{"formula": "AlIrNbLi", "sg": "P-42m", "xc": "LDA", "remark": "doubtful: it includes the strain energy of another functional's geometry", "energy relative to the F-43m order [meV/atom]": 137.2}